First-principles data

According to HSE06 hybrid DFT, Mn$_3$GeO$_8$ (Pm) has a net magnetization of 0.2 μB per atom.
According to r2SCAN meta-GGA, CaFe$_2$Ga$_9$ (P6/mmm) has a net magnetization of 0.0 μB per atom.
At the r2SCAN+rVV10 level, C$_{14}$H$_{18}$Fe (P$\bar{1}$) shows a net magnetization of 0.0 μB per atom.
At the r2SCAN+U level, CeAmV$_2$O$_8$ (I$\bar{4}$m2) shows a net magnetization of 0.6 μB per atom.
At the vdW-DF-cx level, CaBi2Te4 (R-3m) shows a net magnetization of 0.0 μB per atom.
At the r2SCAN meta-GGA level, Sc$_2$WFe$_3$ (P6$_3$/mmc) shows a net magnetization of 0.0 μB per atom.
According to r2SCAN+rVV10, Mn$_2$RhTe$_6$ (P$\bar{3}$1m) has a net magnetization of 0.0 μB per atom.
According to DFT-LDA, Mn2YSi2 (I4/mmm) (on the lattice of ScMn2Si2) has a net magnetization of 0.6 μB per atom.
At the HISS level, the BaAgVTe$_3$(010) surface (P2$_1$/m) (8.5 Å thin film) shows a net magnetization of 0.3 μB per atom.
According to HISS, O (P42/mnm) (at 4.5 GPa) has a net magnetization of 1.0 μB per atom.
At the r2SCAN+rVV10 level, MoTe (P$\bar{1}$) shows a net magnetization of 0.0 μB per atom.
At the r2SCAN meta-GGA level, NiPt$_8$Al$_2$ (C2/m) shows a net magnetization of 0.1 μB per atom.
According to HSE06 hybrid DFT, the (11-20) surface of CoPd4Ni3 (P3m1) (6.6 Å film) has a net magnetization of 0.8 μB per atom.
At the r2SCAN meta-GGA level, NbCrGa (Amm2) shows a net magnetization of 0.0 μB per atom.
According to PBEsol+SOC, CrB$_2$ (Cmmm) (parallel spins) has a net magnetization of 0.2 μB per atom.
According to r2SCAN meta-GGA, Sc12Fe6Ga (Im-3) has a net magnetization of 0.4 μB per atom.
According to HSEsol, Hf4CrCN4 (I4mm) has a net magnetization of 0.3 μB per atom.
According to r2SCAN+U+rVV10, CaCuCl$_4$ (P2$_1$/c) has a net magnetization of 0.2 μB per atom.
According to DFT (PBEsol), TiTa$_3$V$_8$B$_8$C$_4$ (Cmmm) has a net magnetization of 0.0 μB per atom.
According to WC, Cr$_2$O$_3$ (Immm) (magnetic ordering: UUD) has a net magnetization of 0.4 μB per atom.
At the r2SCAN meta-GGA level, Fe$_2$HfAl (Fm$\bar{3}$m) shows a net magnetization of 0.0 μB per atom.
According to DFT-LDA, V2Sn3Se10 (P-3m1) has a net magnetization of 0.1 μB per atom.
At the r2SCAN meta-GGA level, Ca$_2$PtIrO$_6$ (C2/m) shows a net magnetization of 0.0 μB per atom.
According to optPBE-vdW, NiAlCl6 (C2/m) (+4.5% biaxial strain in the (100) plane, other dimensions held) has a net magnetization of 0.1 μB per atom.
According to r2SCAN+rVV10, Li$_2$CaNpBr$_8$ (P$\bar{1}$) has a net magnetization of 0.2 μB per atom.
According to MGGAC, LaPrS$_2$Cl$_2$ (P4mm) (1/1 superlattice) has a net magnetization of 0.3 μB per atom.
At the r2SCAN meta-GGA level, TaCo$_3$Ga$_2$ (P4/mmm) shows a net magnetization of 0.0 μB per atom.
At the r2SCAN+U level, Cu$_2$FeF$_6$ (P2$_1$/c) shows a net magnetization of 0.0 μB per atom.
At the r2SCAN+U+rVV10 level, CsRbV$_2$Br$_8$ (R$\bar{3}$) shows a net magnetization of 0.3 μB per atom.
At the HSE06 hybrid DFT level, Sr$_2$ZrRuO$_6$ (I4/m) shows a net magnetization of 0.2 μB per atom.
According to r2SCAN+rVV10, NiV2Se4 (P-3m1) has a net magnetization of 0.0 μB per atom.
According to r2SCAN+rVV10, K$_9$Sb$_3$H$_5$Br (P1) has a net magnetization of 0.0 μB per atom.